- tetragonal AgHg2InTe4 [I-42m]: r2SCAN+rVV10 energy above hull 1 meV/atom, cohesive energy 2.41 eV/atom, density 6.91 g/cm³, formation energy with spin-orbit coupling -0.249 eV/atom
- monoclinic CrAsTe4 [P2/m]: r2SCAN+rVV10 field gradient Vzz (Cr) -1.84 ×10²¹ V/m², field gradient's asymmetry (Cr) 0.11, quadrupole coupling size (Cr) 6.67 MHz, highest NQR line (Cr) 3.34 MHz, field gradient Vzz (As) 2.71 ×10²¹ V/m², field gradient's asymmetry (As) 0.24